With r²SCAN with HSE06's shift, we obtain for Hf23.3Al12O64.7 glass (remark: a learned potential made the glass) a computed Tauc gap of 5.648 eV and a refractive index at 633 nm of 1.982.
Calculations on amorphous Si62Al31B7 oxide with r²SCAN with HSE06's shift (remark: a learned potential made the glass) yield a computed Tauc gap of 6.838 eV and a refractive index at 633 nm of 1.486.
Calculations on Hf28Si3.4La2.4O66.3 glass with r²SCAN with HSE06's shift (remark: a learned potential made the glass) yield a computed Tauc gap of 5.650 eV and a refractive index at 633 nm of 2.020.
With r²SCAN with HSE06's shift, we obtain for Hf19.5La9.4Si5.9O65.1 glass (remark: a learned potential made the glass) a computed Tauc gap of 5.61 eV and a refractive index at 633 nm of 1.993.
Calculations on La15.7Al8.4Hf7.3Nb5.1O63.5 glass with r²SCAN with HSE06's shift (remark: a learned potential made the glass) yield a computed Tauc gap of 4.654 eV and a refractive index at 633 nm of 2.017.
With r²SCAN with HSE06's shift, we obtain for amorphous Zr38Hf37Ti25 oxide (remark: a learned potential made the glass) a computed Tauc gap of 4.437 eV and a refractive index at 633 nm of 2.206.
With r²SCAN with HSE06's shift, we obtain for amorphous As48Ge17S30Te5 (remark: a learned potential made the glass; this method failed a lab check: Tauc gap, between like materials) a computed Tauc gap of 1.176 eV.
With r²SCAN with HSE06's shift, we obtain for Zn19.5Si11.3W6.8O62.4 glass (remark: a learned potential made the glass) a computed Tauc gap of 4.163 eV and a refractive index at 633 nm of 1.800.
With r²SCAN with HSE06's shift, we obtain for Hf28.1Mg5.7La1.8O64.5 glass (remark: a learned potential made the glass) a computed Tauc gap of 5.55 eV and a refractive index at 633 nm of 2.041.
With r²SCAN with HSE06's shift, we obtain for Al30.4Y9.6O60 glass (remark: a learned potential made the glass) a computed Tauc gap of 5.831 eV and a refractive index at 633 nm of 1.761.
With r²SCAN with HSE06's shift, we obtain for Hf21.4Lu10.2Si3.5O65 glass (remark: a learned potential made the glass) a computed Tauc gap of 5.571 eV and a refractive index at 633 nm of 2.006.